| compound | space group | case | functional | remark | result |
|---|---|---|---|---|---|
| intermetallic PdAg2Zn9 | P-1 | - | r2SCAN | - | second-order elastic constant C45 2.0 GPa; second-order elastic constant C46 7.1 GPa; second-order elastic constant C56 -3.0 GPa |
| PbTe | P63/mmc | holes | r2SCAN + SOC | The undoped crystal's own electrons and holes change the coefficient by 10 μV/K or more up to 10²⁰ per cm³ at 300 K, up to 10²¹ at 600 K and up to 10²¹ at 900 K, and the second set's often at heavier doping and lower temperature too. Those values hang on the overlap, and on giving electrons and holes the same relaxation time. r2SCAN can close a real gap. HSE06 gives these bands no gap | absolute Seebeck coefficient S(T = 300 K) at doping level N = 1e+20 cm⁻³ 73 μV/K; absolute Seebeck coefficient S(T = 300 K) at doping level N = 1e+21 cm⁻³ 67 μV/K |
| TbAl2Ge2 (terbium aluminum germanide) | P-3m1 | - | phonons alone in r2SCAN, at 300 K | - | electron λ_mfp (300 K, r2SCAN, any SOC correction applied) 9.8 nm; phonon contribution to the electrical resistivity at 300 K at the r2SCAN level, with any spin-orbit coupling (SOC) correction included 18.39 uOhm cm |
| Ti6Si2BC | C2/m | +1% biaxial strain in the (001) plane | PBEsol+DMFT | - | highest long-lived on-site d-electron moment in the paramagnetic (PM) phase 0.143 Bohr magnetons; largest unscreened (instantaneous) d-shell local moment 1.602 Bohr magnetons; mass enhancement m*/m 1.149 |